PBEsol run on trigonal Al3B2GaN6 [No. 156] finished: conventional cell volume = 109.4 Å³, number of formula units Z = 1
PBEsol run on BaHBrCl [Pm] finished: volume of the unit cell = 206.8 Å³, number of atoms in the cell = 8
PBEsol run on rhombohedral Al2AsP [No. 160] finished: volume of the unit cell (hexagonal axes) = 259.9 Å³, number of atoms in the cell = 12
r2SCAN run on orthorhombic zinc beryllium oxide Zn4BeO5 [No. 36] finished: cell volume = 422.8 Å³, number of formula units Z = 4, volume per atom = 10.57 Å³
r2SCAN run on rhombohedral C4Hf5N [No. 166] finished: unit-cell volume (hexagonal axes, Z = 3) = 370.3 Å³, volume per atom = 12.34 Å³
r2SCAN+rVV10 run on hexagonal zirconium titanium copper antimonide Zr2Ti3CuSb3 [No. 193] finished: volume of the unit cell (Z = 2) = 337.9 Å³
HISS run on hexagonal TaCoRu intermetallic [No. 194] finished: unit cell volume (Z = 2) = 79.73 Å³
PET-OMat-S (machine-learned potential) run on orthorhombic LaNiPtScZn4 [No. 38] finished: volume of the conventional unit cell (Z = 2) = 291.6 Å³, volume per atom = 18.22 Å³